Simulation summary

formula & space group & functional & remark & net magnetic moment [μB/formula unit] \\
\hline
rhombohedral Pd$_{13}$MgCa$_{2}$Si$_{2}$ & #160 & r²SCAN & - & 0.00 \\
tetragonal AmBiO$_{2}$Cl$_{2}$ & #99 & r²SCAN & - & 6.0 \\
tetragonal IrRe & #123 & r²SCAN & - & 0.00 \\
BaCo3O4 & Cmmm & AM05 & another spin order may be lower & 4.43 \\
LiCaCl3 & Cmc21 & HSE06+D3 & - & 0.00 \\
Mn3Al10 & P63/mmc & r²SCAN & - & 0.00 \\
hexagonal Al$_{3}$Ta$_{4}$ & #191 & r²SCAN & - & 0.00 \\
epsilon-cobalt monosilicide & - & HSE06+D3 & - & 1.0 \\
monoclinic Fe$_{2}$InCu$_{3}$S$_{6}$ & #5 & GGA-PBEsol & not the ground state & 7.09 \\
hexagonal uranium diboride & #191 & PBE+D3 & - & 0.00 \\
orthorhombic Al$_{3}$SiCN$_{3}$ & #36 & r²SCAN & - & 0.00 \\
LiMg2F5 & C2/m & r2SCAN+U & - & 0.00 \\
cubic Cr$_{4}$CdMgSe$_{8}$ & #216 & PBE+U & - & 12.00 \\
orthorhombic SnAgCa & #62 & r²SCAN & - & 0.00 \\
MoIrP & Pnma & r²SCAN & - & 0.00 \\
PtNiO2 & R-3m & SCAN & not the ground state & 1.10 \\
tetragonal CrLiRb$_{2}$F$_{5}$ & #139 & r2SCAN+U+rVV10 & - & 0.00 \\
monoclinic GeNbO & #12 & r²SCAN & - & 0.00 \\
Cs2NaNpBr6 & Fm-3m & r2SCAN+rVV10 & - & 4.0 \\
tetragonal Fe$_{4}$MnB$_{2}$Si & #140 & LDA & - & 6.71 \\
Nb2Mo3WCr2N4 & I4mm & SCAN+rVV10 & doubtful; another spin order may be lower & 3.27 \\
Lu15AlTi8O40 & P1 & r2SCANh & - & 0.00 \\
Zr(BH4)4 & P-43m & r2SCAN+rVV10 & - & 0.00 \\
trigonal NbTi$_{3}$P$_{5}$ & #156 & r2SCAN+rVV10 & - & 0.00 \\
Mn5PtNi4 & P4/mmm & LDA & another spin order may be lower & 20.91 \\
triclinic In$_{4}$Al$_{8}$Fe$_{9}$ & #1 & GGA-PBEsol & another spin order may be lower & 15.71 \\
monoclinic TaTi$_{3}$C & #12 & r²SCAN & - & 0.00 \\
tetragonal Al$_{3}$Rh$_{2}$Mn & #123 & PBEsol+SOC & - & 2.19 \\
triclinic V$_{5}$MgO$_{10}$ & #1 & r2SCAN+U & - & 7.00 \\
trigonal discandium carbide & #164 & rev-vdW-DF2 & - & 0.00 \\
monoclinic Fe$_{9}$Mn$_{3}$O$_{16}$ & #6 & r2SCAN+U & - & 19.00 \\
ferberite (iron tungstate) & - & revPBE+D3 & D3 may have made this false; in its own antiferromagnetic order & 0.00 \\